{"formula": "Sr4CaO5", "sg": "I4/m", "case": "La on Sr's site, in the growth that favours it most", "xc": "r2SCAN with HSE06 band edges", "remark": "further charges may be stable", "formation energy with Fermi level at valence band top (charge +1) [eV]": -4.08, "formation energy with Fermi level at valence band top (charge 0) [eV]": 0.79}
{"formula": "Ba3Ga2Al3", "sg": "P6_3/mmc", "xc": "r²SCAN", "superconducting temperature at other mu star (0.10) [K]": 2.9, "superconducting temperature at other mu star (0.16) [K]": 1.2}
{"formula": "Cs3Tl3CdCl8", "sg": "R-3m", "xc": "r2SCAN+rVV10", "electron density of states mass [m_e]": 0.75, "effective density of conduction states at 300 K [per cm³]": 1.6e+19, "distance to the next conduction band [eV]": 0.34, "hole mass [m_e]": 2.2, "hole density of states mass [m_e]": 3.0, "effective density of valence states at 300 K [per cm³]": 1.3e+20}
{"formula": "Sc8Se3S4", "sg": "C2/m", "case": "P replacing S (site 3 of 3), 1 out of 8", "xc": "r²SCAN", "density of states within about 0.4 eV of the Fermi level [states/eV per atom]": 0.497}
{"formula": "Ti3Ga2", "sg": "R-3m", "xc": "PET-OMat-S (machine-learned potential)", "lowest optical phonon at the zone centre (negative if imaginary) [cm⁻¹]": 125.2}
{"formula": "InAsO3", "sg": "R3m", "xc": "DD-r2SCANH with spin-orbit coupling", "calculated band gap [eV]": 5.90}
{"formula": "La2OSeF2", "sg": "R-3m", "case": "F vacancy, Wyckoff position 6c at (0, 0, 0.35), growth conditions giving the defect its lowest formation energy", "xc": "r2SCAN with HSE06 band edges", "formation energy with Fermi level at valence band top (charge +1) [eV]": -2.29}
{"formula": "Y3Ga4Si2", "sg": "C2/m", "xc": "r²SCAN", "reflectance (450 nm) [%]": 50, "reflectance (550 nm) [%]": 59, "reflectance (633 nm) [%]": 59, "reflectance (650 nm) [%]": 58}
{"formula": "Hf3Mn2Ga", "sg": "P4/mmm", "xc": "r²SCAN", "field gradient Vzz (Mn) [×10²¹ V/m²]": 2.70, "field gradient's asymmetry (Mn)": 0.00, "quadrupole coupling size (Mn) [MHz]": 21.5, "highest NQR line (Mn) [MHz]": 6.46, "field gradient Vzz (Ga) [×10²¹ V/m²]": -2.35, "field gradient's asymmetry (Ga)": 0.00}
{"formula": "Li5Sn2", "sg": "R-3m", "xc": "r²SCAN", "shear modulus [GPa]": 26.1, "Young's modulus [GPa]": 61.4, "Poisson ratio": 0.18, "density [g/cm³]": 3.58, "hydrostatic bulk modulus [GPa]": 31.5, "universal anisotropy index": 3.1, "measured": "density = 3.56 g/cm³"}
{"formula": "Sc3NTe3", "sg": "P2_1/c", "xc": "r2SCAN shifted to the HSE06 gap", "calculated onset above band gap [eV]": 0.27, "onset of direct absorption at 10 per μm [eV]": 1.93, "direct absorption at 589 nm [per μm]": 17, "efficiency of an ideal solar cell 0.5 μm thick by direct absorption [%]": 25.9}
{"formula": "zinc blende GaAs", "sg": "F-43m", "case": "Si replacing Ga adjacent to Zn replacing Ga", "xc": "r²SCAN", "binding energy (positive if they attract) (Si_Ga(+1) + Zn_Ga(-1) → Si_Ga–Zn_Ga(0)) [eV]": 0.30}
{"formula": "Cs2CdPbO4", "sg": "P-1", "xc": "HSE", "calculated band gap [eV]": 2.32}
{"formula": "Y2MgCo2", "sg": "C2/c", "xc": "r²SCAN", "magnetic moment [μB per atom]": 0.00}
{"formula": "BaMg2Sb2", "sg": "P-3m1", "case": "K replacing Ba", "xc": "DD-RSH-CAM", "transition level above valence band (0/-1) [eV]": 0.03, "transition level below conduction band (0/-1) [eV]": 1.43}
{"formula": "Ba2Ag2CoO2Se2", "sg": "I4/mmm", "xc": "r²SCAN", "electrons per atom (filled shells, Ag 4d)": 9.9, "band centre from the valence band top (filled shells, Ag 4d) [eV]": -3.70, "electrons per atom (filled shells, Ba 5p)": 5.9, "band centre from the valence band top (filled shells, Ba 5p) [eV]": -11.82, "electrons per atom (filled shells, Co 3d)": 7.3, "band centre from the valence band top (filled shells, Co 3d) [eV]": -2.26}
{"formula": "Cu2HgSiSe2S2", "sg": "Fmm2", "xc": "r²SCAN", "largest longitudinal e [C/m²]": 0.45, "largest longitudinal d [pC/N]": 6.8, "largest shear d [pC/N]": 19.1, "size of hydrostatic d [pC/N]": 2.9, "largest longitudinal g [mV m/N]": 47.2, "largest thickness coupling k2 [%]": 1.3}
{"formula": "Rb3Dy3ZrS8", "sg": "R-3m", "xc": "r2SCAN+rVV10", "remark": "4f levels left out", "energy above hull [meV/atom]": 2, "density [g/cm³]": 4.35}
{"formula": "PdAg5Au4", "sg": "P4/mmm", "xc": "r²SCAN", "mean Bader basin volume (Pd) [Å³]": 16.6, "mean Bader basin volume (Ag) [Å³]": 15.7, "mean Bader basin volume (Au) [Å³]": 18.9}
{"formula": "Rb4Hf4Ge3O16", "sg": "R3m", "xc": "r2SCANh", "static dielectric constant": 9.6}
{"formula": "WC(10-10)/TiSi(110)", "xc": "r2SCAN+rVV10", "work of separation [J/m²]": 3.49, "shortest distance across [Å]": 1.86, "contact potential [eV]": 1.39}
{"formula": "Rb2Li2CeTe4", "sg": "C2/m", "xc": "r2SCAN+rVV10 shifted to the HSE06 gap", "calculated onset above band gap [eV]": 0.37, "onset of direct absorption at 10 per μm [eV]": 1.92, "direct absorption at 589 nm [per μm]": 25, "efficiency of an ideal solar cell 0.5 μm thick by direct absorption [%]": 22.2}
{"formula": "ZnInGaO4", "sg": "Cmcm", "case": "mobile electrons", "xc": "r2SCAN+SOC", "Seebeck coefficient at 900 K (doping 1e+18 per cm³) [μV/K]": -445, "Seebeck coefficient at 900 K (doping 1e+19 per cm³) [μV/K]": -252, "Seebeck coefficient at 900 K (doping 1e+20 per cm³) [μV/K]": -95}
{"formula": "Cs3Zr7BCl20", "sg": "R-3c", "case": "(0001) surface, ending in 5 Cl (out of ZrCl12) over 3 Zr, Cs3BCl6, Cl, 3 Zr and ZrCl12, from the bulk band edges", "xc": "r2SCAN+rVV10", "surface ionization energy [eV]": 5.52}